monoclinic Ag2CO3 / DFT-PBEsol / unit cell volume: 148.2 Å³ / number of formula units Z: 2
Ti2Rh2Co2ZnAl (space group P-4m2) / DFT-r2SCAN / unit cell volume (8 atoms): 103.9 Å³
B4AsN3 (space group P-43m) / PET-OMAD-S (machine-learned potential) / unit cell volume (8 atoms): 61.60 Å³
Cu2BeSiTe3Se (space group P1) / DFT-r2SCAN / unit cell volume (Z = 1): 189.0 Å³
ZrW2O7 (space group P21) / r²SCAN+rVV10 / unit cell volume (Z = 8): 955.2 Å³
Sc3Au5 (space group P4/mmm) / DFT-PBEsol / unit cell volume: 144.9 Å³ / number of atoms in the cell: 8 / volume per atom: 18.12 Å³
SnSiO4 (space group C2221) / DFT-PBE / unit cell volume (24 atoms): 420.1 Å³
TiIrZn2 (space group Fm-3m) / DFT-r2SCAN / unit cell volume: 223.0 Å³ / number of formula units Z: 4
TiGe3C4 (space group R3m) / GFN1-xTB (tight binding) / unit cell volume (hexagonal axes): 292.2 Å³ / number of formula units Z: 3 / volume per atom: 12.18 Å³
SnSi3 (space group P-6m2) / PET-MAD-S 1.6 (machine-learned potential) / unit cell volume: 188.5 Å³ / number of formula units Z: 2
BaPt4Cd (space group F-43m) / r²SCAN+SOC / unit cell volume: 468.8 Å³ / number of formula units Z: 4 / volume per atom: 19.53 Å³
BaGa2Au3 (space group P-3m1) / DFT (LDA) / unit cell volume (6 atoms): 126.5 Å³ / volume per atom: 21.09 Å³
hcp Mg / DFT-r2SCAN / unit cell volume: 45.16 Å³ / number of atoms in the cell: 2
Cd4HgS2Te2Se (space group Cm) / DFT-r2SCAN / unit cell volume: 597.4 Å³ / number of formula units Z: 2
TaO2F (space group P4/mmm) / r²SCAN+rVV10 / unit cell volume (4 atoms): 60.12 Å³
LiMg2Sn (space group Cm) / DFT (LDA) / unit cell volume (8 atoms): 164.9 Å³